{"compound": "In0.25Al0.75As0.75P0.25/AlP0.3125As0.6875 heterojunction, (001) orientation, at the in-plane lattice constant of GaAs", "method": "HSE06 + SOC", "electron barrier from the first layer into the second [eV]": -0.207, "hole barrier from the first layer into the second [eV]": 0.229, "computed first layer's gap [eV]": 1.907, "computed second layer's gap [eV]": 1.930}
{"compound": "I4/mmm TiAl3(001) deposited on I-42d MgSiAs2(101)", "method": "r²SCAN+rVV10", "remark": "this method failed a lab check: work of separation", "work of separation [J/m²]": 2.04}